Cs2 In4 O7 (P-31m) by r2SCAN shifted to the HSE06 gap => static refractive index n(0) 1.96, clamped-ion dielectric permittivity ε(∞) 3.85, index of refraction at 589 nm 2.03, zero-frequency electronic birefringence Δn(0) 0.041, birefringence (λ = 589 nm) 0.041, constringence 19
C8H5F6NO4S2 (Fdd2) by r2SCAN+rVV10 shifted to the HSE06 gap => static refractive index n(0) 1.64, clamped-ion dielectric permittivity ε(∞) 2.67, index of refraction at 589 nm 1.66, zero-frequency electronic birefringence Δn(0) 0.165, birefringence (λ = 589 nm) 0.183, constringence 34
Ce1 Ga1 K1 S4 (P2_1/m) by r2SCAN+rVV10 shifted to the HSE06 gap => static refractive index n(0) 2.66, clamped-ion dielectric permittivity ε(∞) 7.07, index of refraction at 589 nm 2.91, zero-frequency electronic birefringence Δn(0) 0.373, birefringence (λ = 589 nm) 0.404, direct optical absorption onset E_onset at 1 μm⁻¹ 1.27 eV
O19 Ta7 Y1 (P-6c2) by r2SCAN shifted to the HSE06 gap => static refractive index n(0) 2.15, clamped-ion dielectric permittivity ε(∞) 4.62, index of refraction at 589 nm 2.20, zero-frequency electronic birefringence Δn(0) 0.060, birefringence (λ = 589 nm) 0.070, constringence 29